[LDA] C3 Ge5 (P4̄3m) (remark: doubtful: it includes the strain energy of another functional's geometry): mixing energy relative to Ge and C in the Fd3̄m structure = 636.6 meV atom⁻¹